DFT results

| compound | symmetry | case | theory | average fractional linewidth Γ/ω at T = 300 K from the HSE06 phonon BTE with a fictitious mass for one atomic species [%] |
|---|---|---|---|---|
| ThTi2O6 | C2/m | temperature: 300, mass of: Ti, mass: 118.7 | Boltzmann equation in the hybrid HSE06, with Ti's mass set to 118.7 | 8.53 |